Computed values

When trigonal Ba<sub>6</sub>N<sub>3</sub>ClF<sub>2</sub> [P-3m1] is calculated with r2SCAN+rVV10, the electron eff. mass (ab plane) is 0.58 mₑ and the electron effective mass along c is 0.84 mₑ. When the (001) facet of tetragonal Zn<sub>4</sub>ZrY<sub>3</sub> [P4/mmm] (outermost layer Y, subsurface Zn, Y, Zn and Zr and, on the other side, outermost layer Zn, subsurface Y, Zn and Zr) is calculated with r²SCAN, the mean E<sub>surf</sub> is 1.41 J/m^2 and the average isotropic surface stress (positive = tensile) is 1.2 N/m. When tetragonal Cu<sub>4</sub>SrP<sub>3</sub> [P4/mmm] is calculated with r²SCAN, the mean Sr Bader volume is 16.2 Å^3, the mean Cu Bader volume is 12.6 Å^3 and the mean P Bader volume is 18.7 Å^3. When monoclinic Ir<sub>10</sub>CrTa [C2/m] is calculated with AM05+SOC, the net spin moment is 0.1 Bohr magnetons per atom. We ran r2SCAN+rVV10 on orthorhombic Ga<sub>4</sub>Ru<sub>3</sub>Ni [Pmmm] and found that its density is 10.21 g cm⁻³, its energy relative to competing phases is 3 meV atom⁻¹, its cohesive energy per atom is 5.04 eV per atom and its density of states at the Fermi level is 0.34 per eV per atom. When Ta2AlC on CdZnTe2(001) is calculated with r2SCAN with HSE06 band edges (remark: this method failed its lab check), the φ<sub>Bn</sub> is 0.37 eV and the φ<sub>Bp</sub> is 1.10 eV. We ran r2SCAN+rVV10 on tetragonal Bi<sub>2</sub>In [I4/mmm] and found that its Fermi-level DOS including spin-orbit effects is 0.45 per eV per atom. When trigonal Zn<sub>2</sub>Ag<sub>2</sub>CaBa [P-3m1] is calculated with r²SCAN, the CIELAB lightness L* is 86, the a* value is -2, the color parameter b* is -1 and the CIELAB chroma C* is 2. We ran PET-OMat-S (machine-learned potential) on MoNi3Zn2 [P4/mmm] and found that its lowest ω<sub>opt</sub>(Γ) (< 0 if imaginary) is 99.85 cm^-1. When NaTbO2 [I41/amd] is calculated with r²SCAN, the average electron effective mass is 0.40 mₑ. When tetragonal RhTaCa [P4/nmm] is calculated with r²SCAN, the Fermi-level DOS including spin-orbit effects is 0.58 per eV per atom and the spin-orbit-corrected cohesive energy E<sub>coh</sub> is 5.28 eV per atom. When tetragonal MoNb<sub>3</sub>Te<sub>2</sub> [P4mm] is calculated with r2SCAN+rVV10, the formation energy from the elements is -0.3 eV per atom.